MgNiSi [Pnma]; r2SCAN; cell volume V (Z = 4): 168.7 Å³; volume per atom: 14.06 Å³
PtSn2Se6 [P-3m1]; rev-vdW-DF2; cell volume V (9 atoms): 218.0 Å³; volume per atom: 24.22 Å³
HfAl2BaO6 [R32]; SevenNet-0+D3(BJ) (machine-learned potential); cell volume V (hexagonal axes): 324.9 Å³; number of formula units Z: 3; volume per atom: 10.83 Å³
Pb2BrF3 [C2/m]; r2SCAN; cell volume V: 492.2 Å³; number of formula units Z: 4; volume per atom: 20.51 Å³